Computed values

Formula; Space group; Case; Method; Calculated band-gap energy [eV]
LiEuAs₂O₇; P1, #1; -; HSE06; 3.8
C₃H₅NTe₂; P1̄, #2; at 1 GPa; evGW@r²SCAN; 4.0
C₁₀H₁₂CuN₆S₂; P2₁/c, #14; -; HSE06; 3.4
Ni₂Pd₅ intermetallic; C2/c, #15; -; HSE06; 0.0
C₈H₈Br₄; P2₁/c, #14; -; r²SCAN+rVV10; 3.5
C₁₄H₈ClCuN₄; P2/c, #13; -; HSE06; 1.5
UNi2P2; I4/mmm; +1.5% uniaxial strain along [110]; r²SCAN; 0.0
CuRhAl₂ intermetallic; P4/mmm, #123; -; LDA; 0.0